* Li2SnWSe6 (R3, #146): DFT-PBEsol cell volume (hexagonal axes, Z = 3) 722.8 Å³, volume per atom 24.09 Å³
* CaMg4CdP4 (P-3m1): r2SCAN+rVV10 cell volume 207.0 Å³, number of atoms in the cell 10
* HfNb2C2N (P3m1, #156): r2SCAN-L cell volume (6 atoms) 68.96 Å³, volume per atom 11.49 Å³
* Y2AsTe (R-3m, #166): DFT (r2SCAN) cell volume (hexagonal axes) 323.7 Å³, number of formula units Z 3
* CaGeAs (P21/m, #11): r2SCAN+rVV10 cell volume (Z = 2) 145.9 Å³, volume per atom 24.32 Å³
* HfZrN2O (Cm): MACE-MPA-0+D3(BJ) (machine-learned potential) cell volume 360.7 Å³, number of formula units Z 6
* V5Ru6Zn (Cmmm, #65): DFT (r2SCAN) cell volume 319.4 Å³, number of formula units Z 2
* B2 ScIr (Pm-3m, #221): SCAN cell volume (2 atoms) 32.64 Å³